{"formula": "rubidium potassium iron fluoride Rb2KFeF5", "sg": "P-42_1m", "xc": "r2SCAN+U", "cell volume [Å³]": 1313, "number of formula units Z": 8}
{"formula": "Sr-La-Pt compound SrLa4Pt4", "sg": "I4/m", "xc": "DFT-PBEsol", "unit cell volume (18 atoms) [Å³]": 531.4}
{"formula": "C20H28MgNa2O26", "sg": "C2/m", "xc": "r2SCAN+rVV10", "unit-cell volume (154 atoms) [Å³]": 1417}
{"formula": "Mn2Pt6B", "sg": "Fm-3m", "xc": "DFT-r2SCAN", "unit cell volume [Å³]": 524.5, "number of formula units Z": 4}
{"formula": "barium strontium lead selenide Ba2SrPbSe4", "sg": "P2/m", "xc": "r2SCAN+rVV10", "conventional cell volume [Å³]": 262.3, "number of atoms in the cell": 8}
{"formula": "potassium lithium manganese hydride K2LiMnH6", "sg": "Fm-3m", "xc": "DFT-r2SCAN", "volume of the conventional unit cell [Å³]": 491.2, "number of formula units Z": 4}
{"formula": "wurtzite copper(I) chloride", "sg": "P6_3mc", "xc": "PBE+U", "cell volume (4 atoms) [Å³]": 81.27}
{"formula": "Rb2Cr2TiTe6", "sg": "C2/m", "xc": "r2SCAN+rVV10", "cell volume V [Å³]": 712.4, "number of formula units Z": 2}